Calculated properties

compound	space group	method	result
CsPbCl₂F	Cmmm	PBE	unit cell volume 651.3 Å³; number of formula units Z 4
β-tin selenide	-	r2SCAN+rVV10	unit cell volume 211.5 Å³; number of atoms in the cell 8; volume per atom 26.44 Å³
DyH₃ (dysprosium trihydride)	P6₃/mmc	MACE-MPA-0 (machine-learned potential)	unit cell volume 75.89 Å³; number of atoms in the cell 8; volume per atom 9.486 Å³
Ca2AuNi2	Immm	PET-OMat-S (machine-learned potential)	unit cell volume 196.1 Å³; number of formula units Z 2
ordered Ta₁.₅Nb₁.₅Pd	C2/m	r2SCAN	unit cell volume 276.0 Å³; number of atoms in the cell 16
Bi₂Ge₃Se₆	R3m	vdW-DF-cx	unit cell volume (hexagonal axes, 33 atoms) 820.7 Å³
SnSiO₄	P2₁	PBE	unit cell volume 201.1 Å³; number of formula units Z 2
Hf2Au2In	P42/mnm	HSE06	unit cell volume 399.5 Å³; number of atoms in the cell 20
NbRuCo₂	P4/mmm	PET-OMat-S (machine-learned potential)	unit cell volume 52.19 Å³; number of formula units Z 1
CsInO₂	R-3m	r2SCAN	unit cell volume (hexagonal axes) 205.2 Å³; number of atoms in the cell 12
CsKLi₂Te₂	P4mm	LDA	unit cell volume 182.4 Å³; number of formula units Z 1; volume per atom 30.41 Å³
AlGa₃TeSeS₂	P1	LDA	unit cell volume 396.0 Å³; number of atoms in the cell 16